Calculated properties

Task: estimate the GGA-PBEsol result for CaMn₄Ge₆ in I4̄2m.
Answer: volume 16 Å³ per atom

Q: What does rMS-RPBEl give for a Ge-on-Al substitution (Ge_Al) in Nb₄AlC₂P in P6̄m2 (1 out of 4)?
A: The density of states within about 0.4 eV of the Fermi level is 0.378 states/eV per atom.

Q: What does r2SCAN+U+rVV10 give for InTiVI6 in C2?
A: The site moments (Ti) is 1.02 μB and the site moments (V) is 2.67 μB.

Task: estimate the r²SCAN result for Na2LiAs2 in C2/m.
Answer: interband ε2 (3 eV) 4.7 and interband ε2 (5 eV) 6.6

Task: estimate the HSE result for the (101̄0) surface of barium hexafluorogermanate (BaGeF₆) in R3̄ (outermost layer F, subsurface F and F, from the bulk band edges).
Answer: surface electron affinity 2.2 eV

Task: estimate the r²SCAN result for PdSnGe in F-43m.
Answer: elastic constant (C11) 121 GPa, elastic constant (C12) 89.3 GPa and elastic constant (C44) 17.2 GPa

Q: What does r²SCAN give for TiMo₃ in Immm?
A: The net magnetic moment is 0.0 μB per atom.

Task: estimate the r2SCAN+rVV10 shifted to the HSE06 gap result for C₃₀H₂₂F₁₀N₂O₄ in P1̄.
Answer: onset of direct absorption at 1 per μm 3.56 eV, calculated onset above band gap 0.01 eV, onset of direct absorption at 10 per μm 3.57 eV, direct absorption at 589 nm 0.00 per μm and efficiency of an ideal solar cell 0.5 μm thick by direct absorption 1.0 %